We ran r2SCAN on NiCu (P4/nmm) and found that its shear modulus is 77.9 GPa, its Young's modulus is 205 GPa, its Poisson's ratio is 0.32, its D$_{calc}$ is 9.26 g/cc, its hydrostatic bulk modulus is 189 GPa and its universal anisotropy index A^U is 1.1. Experimentally, Cu0.5Ni0.5 (alloy, Fm-3m) has a Young's modulus of 200 GPa (film, homogeneous annealed foil, (111) texture, in-plane, microtensile test).
When Ra$_{2}$ScIrO$_{6}$ (Fm-3m) is calculated with r2SCAN, the mean atoms-in-molecules (AIM) basin volume for Ra is 23.4 Å^3, the mean atoms-in-molecules (AIM) basin volume for Sc is 8.5 Å^3, the mean atoms-in-molecules (AIM) basin volume for Ir is 11.2 Å^3 and the mean atoms-in-molecules (AIM) basin volume for O is 12.3 Å^3.